First-principles data

Task: estimate the r2SCAN with HSE06 band edges result for O at the N position in Hf2N2Se in P63/mmc (remark: further charges may be stable).
Answer: charge-state transition level (+/0) referenced to the VBM 1.46 eV and donor ionization energy (+/0) 0.01 eV

Task: estimate the PET-OMAD-S (machine-learned potential) result for Nb4Se3S in P-6m2.
Answer: shear modulus (VRH average) 67.58 GPa, Hill Young's modulus EH 176.7 GPa, single-crystal elastic constant C11 200.3 GPa, single-crystal elastic constant C12 103.1 GPa, single-crystal elastic constant C13 135.8 GPa and single-crystal elastic constant C33 258.1 GPa

Task: estimate the HSE06+SOC result for ZnIn2SnP4 in I-42m.
Answer: intrinsic Seebeck coefficient at 900 K with DOS scattering -784 μV/K

Task: estimate the r²SCAN result for V12Sn3Ge in Pmmm.
Answer: Ge 4s orbital occupancy per atom 1.4, band center ε_4s − EF of occupied Ge states -9.51 eV, Ge 4p orbital occupancy per atom 3.3 and band center ε_4p − EF of occupied Ge states -3.58 eV

Task: estimate the r2SCAN+SOC result for holes in the valence band of MgZn2As2 in P-3m1 (remark: The undoped crystal's own electrons and holes change the coefficient by 10 μV/K or more up to 10¹⁹ per cm³ at 600 K and up to 10²⁰ at 900 K, and the second set's often at heavier doping and lower temperature too. Those values, of which some even have their sign reversed, hang on the gap, and on giving electrons and holes the same relaxation time. r2SCAN usually makes a gap too narrow. HSE06 gives these bands a gap of 0.58 eV).
Answer: S at carrier concentration 1e+18 cm⁻³ and T = 300 K 467 μV/K, S at carrier concentration 1e+19 cm⁻³ and T = 300 K 281 μV/K, S at carrier concentration 1e+20 cm⁻³ and T = 300 K 124 μV/K and S at carrier concentration 1e+21 cm⁻³ and T = 300 K 44 μV/K

Q: What does r²SCAN give for YPt4Au in F-43m?
A: The ρ(300 K) is 25.0 micro-ohm cm.

Q: What does MACE-MPA-0 (machine-learned potential) give for IrCd2 in Fm-3m?
A: The polycrystalline longitudinal sound velocity is 3.426 km s⁻¹, the shear sound speed (polycrystalline) is 1.461 km s⁻¹ and the Debye temperature from elastic constants is 175.4 K.

Q: What does r2SCAN+SOC give for Ba5ZrN4F2 in Amm2 (remark: The undoped crystal's own electrons and holes change the coefficient by 10 μV/K or more up to 10¹⁸ per cm³ at 900 K, and the second set's often at heavier doping and lower temperature too. Those values hang on the gap, and on giving electrons and holes the same relaxation time. r2SCAN usually makes a gap too narrow. HSE06 gives these bands a gap of 1.81 eV)?
A: The a-axis electrical conductivity per relaxation time σ/τ of the undoped material at 900 K is 0.0024 ×10¹⁸ per Ω m s, the ratio of b-axis electrical conductivity to relaxation time at 900 K without doping is 0.0040 ×10¹⁸ per Ω m s and the intrinsic c-axis conductivity per unit relaxation time (σc/τ) at T = 900 K is 0.0020 ×10¹⁸ per Ω m s.